Au2Sc2SnS4 in Cm was studied in r2SCAN+rVV10, where its unit cell volume (Z = 16) equals 2978 Å³ and its volume per atom equals 20.68 Å³.